Computed values

Formula; Space group; Method; Result
Ti15Ga5Sn4; Ima2; r2SCAN meta-GGA; unit cell volume (Z = 4) 1667 Å³
Sc3AsTe2; R-3m; r2SCAN+rVV10; unit cell volume (hexagonal axes, Z = 3) 422.3 Å³
MnRu2Se5; P21; r2SCAN+rVV10; "conventional cell volume (80 atoms) 1529 Å³; volume per atom 19.11 Å³"
CuAl2-type In2Cu; I4/mcm; DFT (PBEsol); "unit cell volume 230.0 Å³; number of atoms in the cell 12; volume per atom 19.17 Å³"